Calculated properties

crystal; space group; system; functional; 100 × F_cubic/F_harmonic at classical thermal displacements; % of heat-carrying phonon scattering from 4ph processes; coherence contribution to lattice thermal conductivity in percent
MnSrTeO6; No. 149; T/K = 600; r²SCAN+U; 19; 10; 6